Ti3Rh2Pd [P4/mmm, no. 123]
functional: MACE-MPA-0 (machine-learned potential)
lowest optical phonon at the zone centre (negative if imaginary): 66.30 cm⁻¹

SiYOxNy glass (Si:Y = 69:31, O:N = 80:20)
functional: r2SCAN meta-GGA
remark: a learned potential made the glass
static dielectric constant: 9.107

U5O12Cl [Pmma]
functional: r²SCAN+U
mean Bader charge (U): 2.90 e
mean Bader charge (O): -1.15 e
mean Bader charge (Cl): -0.69 e

Ag2NiO2 [R-3m, no. 166]
functional: r²SCAN+U
net magnetic moment: 0.00 μB per atom

LaZrPd6 [P4/mmm, no. 123], neutral vacant Pd site (next to 4 La and 8 Pd), pure-element reservoirs, 32-atom supercell
functional: HSE06 hybrid DFT
remark: doubtful: it includes the strain energy of another functional's geometry
formation energy: 1.60 eV

La2PdGe [P21/m]
functional: r2SCAN meta-GGA
elastic constant (C46): 0.8 GPa

Tutton salt Tl2Mg(SO4)2·6H2O
functional: r²SCAN shifted to the HSE06 gap + spin-orbit coupling
refractive index at 589 nm (at 49° from c): 1.64
refractive index at 589 nm (along b): 1.65
refractive index at 589 nm (at 33° from a): 1.65
observed: refractive index 1.59 (at 589 nm, greatest principal value)

Cd3S2Se [R3m]
functional: rev-vdW-DF2
remark: doubtful: it includes the strain energy of another functional's geometry
formation energy: -0.68 eV per atom

CuAu3Ga2Al2Te8 [P-4, no. 81]
functional: AMSET without the carriers' screening of phonons (r²SCAN's bands fitted to HSE06's, with spin-orbit coupling)
share of polar phonons in the pure crystal's scattering of holes at 600 K: 96 %
ratio of the best axis's peak power factor with holes at 600 K by AMSET to the worst axis's at that doping: 1.2
peak power factor with holes at 600 K by AMSET along the best axis: 17.6 μW/(cm K²)
conductivity with 10¹⁹ holes per cm³ at 600 K by AMSET: 70 S/cm
mobility with 10¹⁹ holes per cm³ at 600 K by AMSET: 44 cm²/(V s)

TiFePt3 [C2/c, no. 15]
functional: r2SCAN meta-GGA
sizes of spin moments (with spin-orbit coupling, Ti): 0.24 μB
sizes of spin moments (with spin-orbit coupling, Fe): 3.22 μB
sizes of spin moments (with spin-orbit coupling, Pt): 0.17 μB
net spin moment (with spin-orbit coupling): 3.30 μB per formula unit

Na3Mg2TaO6 [C2/m]
functional: r2SCAN meta-GGA
mean Bader charge (Na): 0.86 e
mean Bader charge (Mg): 1.75 e
mean Bader charge (Ta): 2.97 e
mean Bader charge (O): -1.51 e

Ba6Se3SCl2 [C2/m, no. 12]
functional: r²SCAN+rVV10
plasma frequency: 3.21 eV
rms Fermi velocity: 6.46 ×10⁵ m/s
resistivity times mean free path: 31.7 ×10⁻¹⁶ Ω m²
lowest plasma frequency: 3.05 eV
highest plasma frequency: 3.32 eV
resistivity times mean free path along best axis: 29.8 ×10⁻¹⁶ Ω m²